{"formula": "ScSbGa2O6", "sg": "R3, No. 146", "xc": "r²SCAN", "calculated band gap [eV]": 2.85}
{"formula": "MgBe2Se3", "sg": "Cmc21", "xc": "r²SCAN", "Debye mean of the sound speeds [km/s]": 3.37, "highest sound speed in any direction [km/s]": 5.63, "lowest sound speed in any direction [km/s]": 2.81, "acoustic impedance of a polycrystal [MRayl]": 21.2, "least lattice thermal conductivity at 300 K by Cahill's model [W/(m K)]": 0.79}
{"formula": "Ba2Se3S", "sg": "P1, No. 1", "case": "neutral selenium vacancy (site 2 of 3), 36-atom cell, from the pure elements", "xc": "r2SCAN+SOC", "remark": "doubtful: it includes the strain energy of another functional's geometry", "formation energy [eV]": 0.78}
{"formula": "WC-type ZrTe(10-11)/tetragonal MgF2(100) stack, coincidence cell 4", "xc": "r2SCAN+rVV10", "shortest distance across [Å]": 2.23, "interface dipole [eV]": -0.292}
{"formula": "CaLa2ScBi4", "sg": "P2/m", "xc": "r2SCAN+rVV10", "absorption of a small sphere in water (400 to 700 nm) [μm²/μm³]": 13, "absorption of a small sphere in water (700 to 1350 nm) [μm²/μm³]": 8.2}
{"formula": "cadmium(II) telluride", "sg": "I4/m, No. 87", "xc": "r2SCAN+rVV10", "mean Bader charge (Cd) [e]": 0.62, "mean Bader charge (Te) [e]": -0.62}
{"formula": "HgCs2Br3Cl", "sg": "Cm, No. 8", "xc": "MACE-MPA-0 (machine-learned potential)", "remark": "without LO-TO splitting", "highest zone-center phonon [cm-1]": 261}
{"formula": "CI2OS", "sg": "P2_1/c, No. 14", "xc": "DD-r2SCANH+SOC", "calculated band gap [eV]": 2.89}
{"formula": "Ca3MgC6", "sg": "Pm", "xc": "GGA-PBEsol", "electron effective mass [m_e]": 0.83}
{"formula": "BiMnO5As", "sg": "P-1, No. 2", "xc": "r2SCAN+U", "electron effective mass [m_e]": 1.10}
{"formula": "AlAu4Cu5", "sg": "P-1, No. 2", "xc": "r²SCAN", "field gradient Vzz (Al) [×10²¹ V/m²]": 1.30, "field gradient's asymmetry (Al)": 0.61, "quadrupole coupling size (Al) [MHz]": 4.61, "highest NQR line (Al) [MHz]": 1.30}
{"formula": "Ga2NP", "sg": "R3m, No. 160", "case": "+3% biaxial strain in the (0001) plane", "xc": "AM05", "calculated band gap [eV]": 0.00}